Computed values

compound, symmetry, case, functional, average isomer shift relative to CaSnO3 or SnO2 [mm/s]
Sn4Ba3, P42/mnm, 119Sn Mössbauer spectroscopy, r2SCAN, 2.14